{"formula": "orthorhombic Sr3Ge5", "sg": "Fdd2", "xc": "r²SCAN", "⟨q_Bader⟩(Sr) [e]": 1.38, "⟨q_Bader⟩(Ge) [e]": -0.83}
{"formula": "tetragonal La2Pt4Ge3Si", "sg": "P-4m2", "xc": "r²SCAN", "⟨q_Bader⟩(La) [e]": 1.65, "⟨q_Bader⟩(Pt) [e]": -1.21, "⟨q_Bader⟩(Ge) [e]": 0.28, "⟨q_Bader⟩(Si) [e]": 0.69}
{"formula": "orthorhombic La3Co3Ga", "sg": "Cmcm", "xc": "r²SCAN", "⟨q_Bader⟩(La) [e]": 1.08, "⟨q_Bader⟩(Co) [e]": -0.85, "⟨q_Bader⟩(Ga) [e]": -0.69}
{"formula": "tetragonal Ag4Au4Bi", "sg": "I4/mmm", "xc": "r²SCAN", "⟨q_Bader⟩(Ag) [e]": 0.14, "⟨q_Bader⟩(Au) [e]": -0.25, "⟨q_Bader⟩(Bi) [e]": 0.41}